Crystal, Symmetry, Functional, Bulk modulus [GPa]
magnesium thioaluminate, R3̄m, r²SCAN+rVV10, 43
W₂Mo₅CrN₈, P3m1, GGA-PBEsol, 384